First-principles data

cristobalite-type boron phosphate [I4̄, No. 82]
functional: DFT (r2SCAN)
conventional cell volume (12 atoms): 125.9 Å³
volume per atom: 10.49 Å³

ZnPbTe₂ [P4̄m2, No. 115]
functional: DFT (PBEsol)
volume of the unit cell (Z = 1): 144.0 Å³

CaFe2Si2N [I4/mmm]
functional: MS-PBEl
unit cell volume (Z = 2): 169.0 Å³
volume per atom: 14.08 Å³

Li2AlBSe4 [I-4]
functional: DFT (r2SCAN)
cell volume (Z = 2): 330.4 Å³
volume per atom: 20.65 Å³

LaZnSi [P-6m2]
functional: PET-OMAD-S (machine-learned potential)
unit-cell volume (Z = 1): 64.87 Å³
volume per atom: 21.62 Å³

NbMo [Cmme, No. 67]
functional: MACE-MPA-0 (machine-learned potential)
unit-cell volume: 135.1 Å³
number of formula units Z: 4
volume per atom: 16.88 Å³

KHf₃P₄ [R3̄m, No. 166]
functional: DFT (r2SCAN)
cell volume (hexagonal axes, Z = 3): 509.0 Å³

Pt₁₃Ag₃ [Amm2, No. 38]
functional: DFT (r2SCAN)
volume of the conventional unit cell: 497.9 Å³
number of formula units Z: 2

C₆HBr₂N₃O₆ [C2, No. 5]
functional: r²SCAN+D3(BJ)
cell volume V: 501.9 Å³
number of formula units Z: 2
volume per atom: 13.94 Å³

Ti₂W₂C₃ [Imm2, No. 44]
functional: DFT (PBEsol)
unit cell volume: 155.9 Å³
number of atoms in the cell: 14

Hg4S3Te [Amm2]
functional: r²SCAN+D3(BJ)+SOC
unit cell volume: 440.4 Å³
number of formula units Z: 2

Fe4Ge3Si [R3]
functional: DFT (r2SCAN)
unit-cell volume (hexagonal axes): 296.2 Å³
number of atoms in the cell: 24

trimanganese silicide [Pm3̄m, No. 221]
functional: PET-OMat-S (machine-learned potential)
volume of the unit cell (4 atoms): 46.65 Å³

Cm(BF₄)₃ [P6₃/m, No. 176]
functional: DFT (r2SCAN)
unit cell volume (32 atoms): 405.4 Å³
volume per atom: 12.67 Å³

KFeO₃ [Pm3̄m, No. 221]
functional: DFT (r2SCAN)
remark: doubtful
cell volume (Z = 1): 55.77 Å³
volume per atom: 11.15 Å³

LiFeO3 [R-3]
functional: hybrid DFT (HSE06)
conventional cell volume (hexagonal axes): 281.5 Å³
number of formula units Z: 6
volume per atom: 9.384 Å³

Sc5Sb2P2Se [C2/m]
functional: PET-OMat-S (machine-learned potential)
volume of the conventional unit cell (20 atoms): 436.1 Å³

SnSiO₄ [P2, No. 3]
functional: MACE-MPA-0 (machine-learned potential)
unit cell volume: 266.3 Å³
number of formula units Z: 3

C14 Nb₂Co₃Si
functional: SOGGA
cell volume V (Z = 2): 147.7 Å³
volume per atom: 12.31 Å³

zirconium phosphite [P3̄m1, No. 164]
functional: DFT (r2SCAN)
conventional cell volume (11 atoms): 144.3 Å³

CaZn₂AlSi [Imm2, No. 44]
functional: hybrid DFT (HSE06)
cell volume: 186.6 Å³
number of formula units Z: 2
volume per atom: 18.66 Å³

CaHgSi [F4̄3m, No. 216]
functional: DFT (r2SCAN)
unit cell volume (12 atoms): 292.2 Å³

AuCu₃Sn₄ [Pmma, No. 51]
functional: PET-OMat-S (machine-learned potential)
cell volume V: 330.9 Å³
number of formula units Z: 2

Sr₈Ti₇GeO₂₄ [R3̄, No. 148]
functional: DFT (r2SCAN)
volume of the unit cell (hexagonal axes): 1416 Å³
number of atoms in the cell: 120